Calculations on rhombohedral MgPt3(SO4)6 (R3) (at 300 K) with r²SCAN yield a frequency below which phonons contribute 50% of κ_L in 100 nm grains of 41 cm⁻¹. With r²SCAN, we obtain for HfPd/ZrO2 (remark: a learned potential made the glass; this method failed a lab check: effective work function on HfO₂) an effective work function of the metal on the dielectric of 3.78 eV.